Computed values

[GGA-PBEsol] InAl3P2Sb2 (Cm): bulk modulus B = 63 GPa
[r²SCAN with HSE06 band edges] Y3ScO6 (#206), vacant oxygen site: (−2/−1) thermodynamic transition level above the valence band edge = 5.31 eV, (−2/−1) thermodynamic transition level below the conduction band edge = 0.06 eV
[r²SCAN+U] NiP2O7 (#4), at 600 K: κph = 2.6 W/(m·K), monoisotopic lattice thermal conductivity = 2.6 W/(m·K), κL at 100 nm grain size = 2.3 W/(m·K), thermal diffusivity α (lattice only) = 0.85 mm²/s, constant-volume volumetric heat capacity ρc_v = 3.11 MJ/(m³ K), specific-heat-weighted anharmonic phonon linewidth in percent of frequency = 3.4
[r2SCAN meta-GGA] Pd4In3Al (R3): ε2^inter(0.5 eV) = 61, ε2^inter(0.75 eV) = 35, ε2^inter(1 eV) = 23, ε2^inter(1.25 eV) = 27, ε2^inter(1.5 eV) = 27, ε2^inter(2 eV) = 21
[HSE06 hybrid DFT] U2TiS5 (#62): computed Eg = 0.21 eV
[r²SCAN+rVV10] C8H8DyNO9 (#2): principal component of the electric field gradient at the nitrogen site = -3.10 ×10²¹ V/m², N-site field-gradient asymmetry parameter = 0.88, magnitude of e²qQ/h at the N site = 1.53 MHz, frequency of the uppermost N NQR line = 1.49 MHz
[r²SCAN+rVV10] C16H16O4S (#2): energy offset between the first and second valence bands = 0.16 eV
[r2SCAN meta-GGA] ScV2B6 (#191): magnetization M = 0.00 μB per atom
[r²SCAN+rVV10] a-InZnWOx (In:Zn:W = 82:12:6) (remark: a learned potential made the glass): cv (harmonic, 100 K) = 0.169 kJ/(kg K), cv (harmonic, 150 K) = 0.241 kJ/(kg K), cv (harmonic, 200 K) = 0.296 kJ/(kg K), cv (harmonic, 250 K) = 0.335 kJ/(kg K), cv (harmonic, 300 K) = 0.363 kJ/(kg K), cv (harmonic, 400 K) = 0.398 kJ/(kg K)
[r²SCAN+rVV10] Ba2PdAuP2 (P-6m2): ε2^inter(0.5 eV) = 1.2, ε2^inter(0.75 eV) = 15, ε2^inter(1 eV) = 20, ε2^inter(1.25 eV) = 9.0, ε2^inter(1.5 eV) = 4.7, ε2^inter(2 eV) = 8.5
[r²SCAN+rVV10] K3PrAc2Se6 (C2/m): dNN(Pr–Se) = 3.01 Å, dNN(Ac–Se) = 3.10 Å, dNN(K–Se) = 3.31 Å
[PET-MAD-S 1.6 (machine-learned potential)] BaNb2O6 (#12): minimum optical phonon frequency ω_min at the Γ point (imaginary modes negative) = 83.95 cm⁻¹
[r²SCAN with spin–orbit coupling] Cd3Te2Se (#9), p-type transport (remark: The undoped crystal's own electrons and holes change the coefficient by 10 μV/K or more up to 10¹⁸ per cm³ at 900 K, and the second set's often at heavier doping and lower temperature too. Those values hang on the gap, and on giving electrons and holes the same relaxation time. r2SCAN usually makes a gap too narrow. HSE06 gives these bands a gap of 1.23 eV): thermopower at 600 K for a doping level of 1e+18 cm⁻³ = 582 uV/K, thermopower at 600 K for a doping level of 1e+19 cm⁻³ = 386 uV/K, thermopower at 600 K for a doping level of 1e+20 cm⁻³ = 201 uV/K, thermopower at 600 K for a doping level of 1e+21 cm⁻³ = 69 uV/K
[r2SCAN meta-GGA] SrPd4O8 (#166): principal component of the electric field gradient at the strontium site = -13.7 ×10²¹ V/m², Sr-site field-gradient asymmetry parameter = 0.01, magnitude of e²qQ/h at the Sr site = 101 MHz, frequency of the uppermost Sr NQR line = 16.8 MHz
[HSE06 with spin–orbit coupling] CoAs2 (P21/c), electrons: (PF/τ)_max (300 K) = 32 ×10¹⁰ W/(m K² s), (PF/τ)_max (600 K) = 79 ×10¹⁰ W/(m K² s), (PF/τ)_max (900 K) = 120 ×10¹⁰ W/(m K² s)
[r²SCAN+rVV10] Fd-3m Si(110) on C2/c Y2SiO5(20-1): ideal work of separation (W_sep) = 1.47 J/m², shortest film–substrate distance = 1.67 Å, interfacial dipole = 2.32 eV
[r²SCAN with hybrid band edges] GaN with a La0.7Sc0.3O1.29N0.14 overlayer (remark: a learned potential made the glass): valence band discontinuity (barrier for holes) = -0.621 eV
[r2SCAN meta-GGA] Rh4AgLi (#47): minimum optical phonon frequency ω_min at the Γ point (imaginary modes negative) = 73.66 cm⁻¹
[HSE06 hybrid DFT] wolframite-type MgMoO4 (#13): E_form = -2.28 eV atom⁻¹; vs measured: MgMoO4 (C2/m): formation enthalpy = -329.9 kcal/mol, or -2.384 eV/atom (298 K)
[optB86b-vdW] alpha-AgAlO2 (remark: doubtful: it includes the strain energy of another functional's geometry): E_form = -2.18 eV atom⁻¹
[r²SCAN+rVV10] tetragonal ZnGeP2 (101)/tetragonal CuAlSe2 (101) interface, lattice match 2: ideal work of adhesion = 1.13 J/m², shortest cross-interface distance d_min = 2.17 Å
[GGA-PBEsol] CaVO2H (#123) (remark: not the ground state; doubtful): elastic stiffness c33 = 247.5 GPa, elastic stiffness c44 = 60.39 GPa, νH = 0.259, polycrystalline longitudinal elastic wave velocity vl = 8.307 km s⁻¹, isotropic aggregate VS = 4.737 km s⁻¹, Debye temperature from elastic constants = 727.8 K
[r²SCAN shifted to the HSE06 gap] Rb3Li2HgF9 (#164): computed onset energy in excess of the band gap Eg = 0.12 eV, direct absorption onset at α = 10 μm⁻¹ = 1.82 eV, direct absorption coefficient at 589 nm = 22 per μm, photovoltaic efficiency limit of a 0.5 μm film from direct optical transitions = 27.5 %
[r²SCAN with HSE06 band edges] kesterite Cu2BeSnSe4, vacant beryllium site (remark: further charges may be stable): (−1/0) thermodynamic transition level above the valence band edge = 0.08 eV, (−1/0) thermodynamic transition level below the conduction band edge = 1.12 eV, (−2/−1) thermodynamic transition level above the valence band edge = 0.41 eV, (−2/−1) thermodynamic transition level below the conduction band edge = 0.79 eV